First-principles data

Formula & Space group & Method & Remark & Result \\
\hline
Ca7La16O48Sn8Zn & No. 2 & hybrid DFT (HSE06) & - & net magnetic moment 0.00 μB per formula unit \\
CdCuO2 & No. 122 & DFT (LDA) & another spin order may be lower & net magnetic moment per formula unit 0.82 μB \\
CCrN2Ti2 & No. 71 & r²SCAN+rVV10 & another spin order may be lower & total spin moment 2.42 μB/formula unit \\
GeTe4Ti & No. 10 & r²SCAN+D4 & - & total magnetic moment 0.00 μB per formula unit \\